Li4NbO5 [P-1], start: HSE06; spin-polarised G0W0 from HSE06 (with r²SCAN+U's spin-orbit coupling added); CBM spin splitting (G0W0+SOC, HSE06 starting point): 3.66 eV; onset of unoccupied d states measured from EC (G0W0+SOC, HSE06 starting point): 3.66 eV